DFT results

formula & space group & functional & result \\
\hline
Fr$_2$ScAgCl$_6$ & Fm$\bar{3}$m, no. 225 & PET-MAD-S 1.6 (machine-learned potential) & cell volume V 1162 Å³; number of atoms in the cell 40 \\
Mg3Zn5O8 & Cm & MACE-MPA-0 (machine-learned potential) & conventional cell volume (32 atoms) 412.5 Å³; volume per atom 12.89 Å³ \\
Nb3Se4 & P63/m & DFT-HSE06 & cell volume 302.2 Å³; number of formula units Z 2 \\
hcp Al & P6$_3$/mmc, no. 194 & DFT (LDA) & unit cell volume 32.05 Å³; number of atoms in the cell 2; volume per atom 16.03 Å³ \\
NbW$_3$Co$_8$ & P$\bar{4}$m2, no. 115 & SevenNet-l3i5 (machine-learned potential) & unit cell volume (Z = 1) 147.4 Å³; volume per atom 12.29 Å³ \\
Th2S3-type Ti$_2$O$_3$ & Pnma, no. 62 & r²SCAN+U & unit cell volume (Z = 4) 184.8 Å³ \\
FePtP & P$\bar{6}$2m, no. 189 & SevenNet-l3i5 (machine-learned potential) & volume of the conventional unit cell (9 atoms) 125.8 Å³ \\
Zn$_4$SeS$_3$ & P$\bar{4}$3m, no. 215 & PET-OMat-S (machine-learned potential) & volume of the unit cell 168.2 Å³; number of atoms in the cell 8; volume per atom 21.02 Å³ \\
AcPt$_3$Zn$_2$ & P6/mmm, no. 191 & DFT-r2SCAN & unit cell volume 110.9 Å³; number of atoms in the cell 6 \\
SnC$_3$Si & R3m, no. 160 & DFT (LDA) & volume of the conventional unit cell (hexagonal axes, Z = 6) 345.2 Å³ \\
CsBeBr$_3$ & Cmc2$_1$, no. 36 & DFT-r2SCAN & cell volume V 676.0 Å³; number of formula units Z 4 \\
LaRuGe & P4/nmm, no. 129 & DFT-r2SCAN & unit-cell volume (6 atoms) 133.2 Å³ \\
SiSn & P2/c, no. 13 & DFT-PBE & conventional cell volume 88.31 Å³; number of formula units Z 2 \\
NaLiY$_2$O$_4$ & C2, no. 5 & DFT-r2SCAN & cell volume V 210.4 Å³; number of formula units Z 2 \\
TlBiHgTe$_3$ & Cmcm, no. 63 & r²SCAN+rVV10 & conventional cell volume (24 atoms) 784.3 Å³; volume per atom 32.68 Å³ \\
CuAu-ordered GaAlN2 & P-4m2 & DFT-PBEsol & unit-cell volume (4 atoms) 43.68 Å³ \\
K$_3$Nb$_2$AsSe$_{11}$ & Cc, no. 9 & MS2 & cell volume 1945 Å³; number of formula units Z 4; volume per atom 28.61 Å³ \\
SrMg$_2$As$_2$ & P$\bar{3}$m1, no. 164 & DFT (LDA) & cell volume (5 atoms) 119.3 Å³ \\
ScBe2CN & P3m1 & DFT-r2SCAN & conventional cell volume 43.35 Å³; number of atoms in the cell 5 \\
YbNiPH & P4/nmm & DFT-r2SCAN & cell volume V (Z = 2) 103.8 Å³ \\
FeCo$_3$ & P$\bar{6}$m2, no. 187 & DFT-PBEsol & unit cell volume 42.02 Å³; number of atoms in the cell 4 \\
Ge$_3$Si & P6$_3$mc, no. 186 & DFT-PBE & conventional cell volume (8 atoms) 183.5 Å³ \\
Na$_2$Sr$_3$NdCuZn$_4$Si$_5$ & R3m, no. 160 & r²SCAN+rVV10 & unit cell volume (hexagonal axes, 48 atoms) 1059 Å³; volume per atom 22.06 Å³ \\
MnB$_4$ & P2$_1$/c, no. 14 & vdW-DF3-opt2 & cell volume 143.4 Å³; number of formula units Z 4 \\
BiScO$_4$ & P2/c, no. 13 & HSEsol & volume of the conventional unit cell (Z = 2) 146.4 Å³; volume per atom 12.20 Å³ \\
AlB$_3$NAs$_3$ & Pm, no. 6 & DFT-r2SCAN & unit cell volume (Z = 1) 111.9 Å³; volume per atom 13.99 Å³ \\
CoS2 & Pa-3 & PBE0 & unit cell volume 178.0 Å³; number of atoms in the cell 12 \\
BaSc$_2$RuGe & P4/nmm, no. 129 & DFT-r2SCAN & volume of the conventional unit cell (Z = 2) 241.8 Å³; volume per atom 24.18 Å³ \\
W2MoSi4Ge2 & C2 & PET-OMat-S (machine-learned potential) & unit cell volume (18 atoms) 255.4 Å³; volume per atom 14.19 Å³ \\
CsGeTeS$_2$ & P1, no. 1 & MACE-MPA-0 (machine-learned potential) & unit cell volume (10 atoms) 378.6 Å³; volume per atom 37.86 Å³ \\
BiI6InK2 & Fm-3m, No. 225 & PET-OMAD-S (machine-learned potential) & unit cell volume 1856 Å³; number of atoms in the cell 40; volume per atom 46.41 Å³ \\
F6NaRhSr & P312, No. 149 & DFT-r2SCAN & unit cell volume (Z = 1) 135.6 Å³ \\